Computed values

Compound  Symmetry  Method  Result  experiment
AlCrV₂  P4/mmm  r²SCAN  formation energy relative to the convex hull 102 meV atom⁻¹; cohesive energy per atom 4.23 eV atom⁻¹; DOS at EF 0.44 per eV per atom; γ_band 4.16 mJ/(mol K²); crystal density 5.43 g/cc  -
Zn₄AuSc₅  P4/mmm  r²SCAN  formation energy relative to the convex hull 3 meV atom⁻¹; cohesive energy per atom 3.45 eV atom⁻¹; DOS at EF 0.71 per eV per atom; γ_band 16.7 mJ/(mol K²); crystal density 6.09 g/cc; SOC-corrected formation energy -0.510 eV atom⁻¹  -
YCu2Ga3  C2/m  r²SCAN  formation energy relative to the convex hull 34 meV atom⁻¹; cohesive energy per atom 3.84 eV atom⁻¹; DOS at EF 0.26 per eV per atom; γ_band 3.72 mJ/(mol K²); crystal density 7.11 g/cc  -
Ti6Zn5In  Immm  r²SCAN  formation energy relative to the convex hull 9 meV atom⁻¹; cohesive energy per atom 3.42 eV atom⁻¹; DOS at EF 0.46 per eV per atom; γ_band 12.8 mJ/(mol K²); crystal density 6.29 g/cc  -
Ga₂Mg₅Ba  Immm  r²SCAN  formation energy relative to the convex hull 0.0 meV atom⁻¹; cohesive energy per atom 2.30 eV atom⁻¹; DOS at EF 0.40 per eV per atom; γ_band 7.60 mJ/(mol K²); crystal density 3.30 g/cc  -
V₂HfB₆  P6/mmm  r²SCAN  formation energy relative to the convex hull 72 meV atom⁻¹; cohesive energy per atom 6.67 eV atom⁻¹; DOS at EF 0.33 per eV per atom; γ_band 7.11 mJ/(mol K²); crystal density 7.47 g/cc; SOC-corrected formation energy -0.801 eV atom⁻¹  -
ZnMo₂Ti₆  C2/m  r²SCAN  formation energy relative to the convex hull 27 meV atom⁻¹; cohesive energy per atom 4.63 eV atom⁻¹; DOS at EF 0.86 per eV per atom; γ_band 18.36 mJ/(mol K²); crystal density 6.15 g/cc  -
Sr7Nb6O21  R-3  r²SCAN  formation energy relative to the convex hull 0.0 meV atom⁻¹; cohesive energy per atom 6.44 eV atom⁻¹; DOS at EF 0.12 per eV per atom; γ_band 9.5 mJ/(mol K²); crystal density 5.54 g/cc  -
NbNi2Pd3  Cmmm  r²SCAN  formation energy relative to the convex hull 115 meV atom⁻¹; cohesive energy per atom 4.88 eV atom⁻¹; DOS at EF 0.73 per eV per atom; γ_band 10.32 mJ/(mol K²); crystal density 10.59 g/cc  -
ScNa₃F₇  Cm  r²SCAN  formation energy relative to the convex hull 55 meV atom⁻¹; cohesive energy per atom 4.37 eV atom⁻¹; DOS at EF 0.10 per eV per atom; γ_band 2.4 mJ/(mol K²); crystal density 2.92 g/cc  -
orthorhombic Ni₉S₈  -  r²SCAN  formation energy relative to the convex hull 17 meV atom⁻¹; cohesive energy per atom 4.31 eV atom⁻¹; DOS at EF 0.60 per eV per atom; γ_band 24.1 mJ/(mol K²); crystal density 5.48 g/cc  density = 5.273 g/cm³ (godlevskite, calculated from X-ray cell)
Zn₆PdZr₂  P3̄m1  r²SCAN  formation energy relative to the convex hull 66 meV atom⁻¹; cohesive energy per atom 3.04 eV atom⁻¹; DOS at EF 0.50 per eV per atom; γ_band 10.62 mJ/(mol K²); crystal density 7.85 g/cc  -
SnAlAg₂Se₄  I4̄  r2SCAN+rVV10  formation energy relative to the convex hull 106 meV atom⁻¹; cohesive energy per atom 3.47 eV atom⁻¹; DOS at EF 0.33 per eV per atom; γ_band 6.16 mJ/(mol K²); crystal density 5.23 g/cc; SOC-corrected formation energy -0.425 eV atom⁻¹  -
Ba2Ag4Zn3Ga  P-4m2  r²SCAN  formation energy relative to the convex hull 64 meV atom⁻¹; cohesive energy per atom 2.50 eV atom⁻¹; DOS at EF 0.48 per eV per atom; γ_band 11.4 mJ/(mol K²); crystal density 6.93 g/cc  -
RhY₂La  Pnma  r²SCAN  formation energy relative to the convex hull 0.0 meV atom⁻¹; cohesive energy per atom 4.91 eV atom⁻¹; DOS at EF 0.86 per eV per atom; γ_band 8.12 mJ/(mol K²); crystal density 6.05 g/cc  -
EuMg5Sb4  P-3m1  r2SCAN+rVV10  formation energy relative to the convex hull 6 meV atom⁻¹; cohesive energy per atom 2.96 eV atom⁻¹; DOS at EF 0.08 per eV per atom; γ_band 1.8 mJ/(mol K²); crystal density 4.59 g/cc; SOC-corrected formation energy -0.695 eV atom⁻¹  -
IrNiCo  C2/m  r²SCAN  formation energy relative to the convex hull 59 meV atom⁻¹; cohesive energy per atom 5.46 eV atom⁻¹; DOS at EF 0.96 per eV per atom; γ_band 6.81 mJ/(mol K²); crystal density 14.14 g/cc; SOC-corrected formation energy 0.032 eV atom⁻¹  -
Ir₂TaCa  P4/mmm  r²SCAN  formation energy relative to the convex hull 71 meV atom⁻¹; cohesive energy per atom 6.63 eV atom⁻¹; DOS at EF 0.51 per eV per atom; γ_band 4.80 mJ/(mol K²); crystal density 13.72 g/cc; SOC-corrected formation energy -0.555 eV atom⁻¹  -
Rh₂Ge  Fm3̄m  r²SCAN  formation energy relative to the convex hull 60 meV atom⁻¹; cohesive energy per atom 5.33 eV atom⁻¹; DOS at EF 0.59 per eV per atom; γ_band 4.17 mJ/(mol K²); crystal density 9.97 g/cc  Rh2Ge (Pnma): density = 11.2 g/cm³ (calculated from X-ray cell)
In₂ZnSr₅  Pbam  r²SCAN  formation energy relative to the convex hull 48 meV atom⁻¹; cohesive energy per atom 2.24 eV atom⁻¹; DOS at EF 0.23 per eV per atom; γ_band 4.40 mJ/(mol K²); crystal density 4.19 g/cc  -
Al₃AgY₆  P2₁/m  r²SCAN  formation energy relative to the convex hull 64 meV atom⁻¹; cohesive energy per atom 4.14 eV atom⁻¹; DOS at EF 0.81 per eV per atom; γ_band 19.2 mJ/(mol K²); crystal density 4.71 g/cc  -
Pd₅Y₂Ge₃  Cmc2₁  r²SCAN  formation energy relative to the convex hull 53 meV atom⁻¹; cohesive energy per atom 4.84 eV atom⁻¹; DOS at EF 0.38 per eV per atom; γ_band 9.0 mJ/(mol K²); crystal density 8.77 g/cc  -